Within r²SCAN, PdPbSn(401) (#64) is found to have a specific surface energy of 0.57 J/m^2.
Within r²SCAN, HgSb2(100) (#33) is found to have a specific surface energy of 0.17 J/m^2.